Calculated properties

crystal  symmetry  functional  result
Fe4NiGa  C2/m  r2SCAN  cell volume (Z = 2) 141.5 Å³
Pd3Ru2PtSi3  Amm2  PBEsol  cell volume 250.5 Å³; number of formula units Z 2
AgTaCu2  P-6m2  TM  cell volume 58.90 Å³; number of formula units Z 1
Ga4P3N  P-43m  PBE  cell volume (8 atoms) 146.4 Å³; volume per atom 18.30 Å³
HfN  P63/mmc  PBE  cell volume 46.73 Å³; number of formula units Z 2; volume per atom 11.68 Å³
cubic perovskite LiBaF3  -  LDA  cell volume (5 atoms) 59.81 Å³
Pd2AuZn3  P4/mmm  HISS  cell volume (Z = 1) 87.94 Å³
TiNi  P31m  r2SCAN  cell volume (18 atoms) 239.8 Å³
Na5HCl4  I4/mmm  SevenNet-l3i5 (machine-learned potential)  cell volume 442.1 Å³; number of atoms in the cell 20; volume per atom 22.11 Å³
Cd2BeS2Se  P3m1  PET-OMat-S (machine-learned potential)  cell volume 139.2 Å³; number of atoms in the cell 6
Ge2SeTe  R-3m  RPBE  cell volume (hexagonal axes) 307.9 Å³; number of formula units Z 3; volume per atom 25.66 Å³
Zr6B2CS3  C2/m  PET-OMat-S (machine-learned potential)  cell volume 387.8 Å³; number of atoms in the cell 24
cuprostibite (Cu2Sb)  -  LDA  cell volume (6 atoms) 92.06 Å³; volume per atom 15.34 Å³
Be3MoN4  P-43m  HSE06  cell volume (Z = 1) 70.08 Å³
La2CoIr3B4C2  P-4m2  MACE-MPA-0 (machine-learned potential)  cell volume (12 atoms) 153.3 Å³; volume per atom 12.78 Å³
Na2Ca2I3Br3  R3  BEEF-vdW  cell volume (hexagonal axes) 1102 Å³; number of formula units Z 3
Nb2C  R-3m  r2SCAN  cell volume (hexagonal axes, 9 atoms) 128.0 Å³
Zr3Ta3Ir2  Pmm2  PBEsol  cell volume 142.4 Å³; number of formula units Z 1; volume per atom 17.80 Å³
CaCdGe  P-62m  PET-OMat-S (machine-learned potential)  cell volume (9 atoms) 214.1 Å³; volume per atom 23.78 Å³
Al2NP  R3m  PET-MAD-S 1.6+D3(BJ) (machine-learned potential)  cell volume (hexagonal axes, Z = 3) 176.4 Å³
PdAu2F6  P-1  r2SCAN+rVV10  cell volume (Z = 1) 125.6 Å³; volume per atom 13.96 Å³
RuRh  R-3m  PBE  cell volume (hexagonal axes, Z = 3) 83.54 Å³; volume per atom 13.92 Å³
SrMgVO5  P212121  r2SCAN+U  cell volume (32 atoms) 416.3 Å³
V2GaC  R3m  r2SCAN  cell volume (hexagonal axes) 141.0 Å³; number of formula units Z 3